Calculated properties

According to r2SCAN meta-GGA, Mg$_{4}$Au$_{2}$Sn in R$\bar{3}$m has a cell volume V (hexagonal axes, 21 atoms) of 438.3 Å³.
At the r2SCAN+rVV10 level, Bi$_{3}$InSn$_{2}$Se$_{8}$ in C2/m shows a cell volume V of 773.9 Å³ and a number of atoms in the cell of 28.
At the DFT (PBEsol) level, CoIr$_{2}$NiAl$_{4}$ in I4mm shows a cell volume V (Z = 2) of 202.0 Å³.
According to HSE06 hybrid DFT, NaAg$_{2}$VS$_{3}$Se in Cm has a cell volume V of 511.8 Å³ and a number of formula units Z of 2.
According to PET-OMat-S (machine-learned potential), EuMg$_{2}$SiGe in Cmcm has a cell volume V of 444.8 Å³, a number of formula units Z of 4 and a volume per atom of 22.24 Å³.
According to HSE06 hybrid DFT, Ga12P10Se2S in Cm has a cell volume V (Z = 2) of 1060 Å³.
At the r2SCAN meta-GGA level, Ti$_{3}$PdZn$_{2}$ in Pmmm shows a cell volume V (Z = 1) of 92.34 Å³.
According to r2SCAN meta-GGA, ZnSi$_{3}$C$_{2}$N$_{2}$ in P$\bar{4}$m2 has a cell volume V of 82.08 Å³ and a number of formula units Z of 1.